| Formula | Space group | Theory | Remark | Magnetic moment [μB/formula unit] |
|---|---|---|---|---|
| RbKCoCl4 | P2_1/m | r2SCAN+U+rVV10 | - | 0.00 |
| NaMnCrO4 | Imma | r2SCAN+U | - | 6.00 |
| MoMnFeZn | F-43m | PBEsol | another spin order may be lower | 0.89 |
| Ni3CuBe4 | Im-3m | r2SCAN | - | 0.00 |
| Li5Mo7Si4N18 | P3m1 | r2SCAN | the magnetic order is undecided | 0.94 |
| L12 Ni3Pt | Pm-3m | revTPSS | - | 2.55 |
| LiNi5 | C2/m | r2SCAN | - | 3.17 |
| ZnAuGaSe3 | Cm | r2SCAN+rVV10 | - | 0.00 |
| xanthiosite (trinickel bis(arsenate)) | - | r2SCAN+U | - | 0.00 |
| Rb2(OH)2·H2O | P4_2cm | r2SCAN+rVV10 | - | 0.00 |
| BaMgTaN3 | I4mm | r2SCAN | - | 0.00 |
| BiPtO | P4/nmm | r2SCAN+rVV10 | - | 0.00 |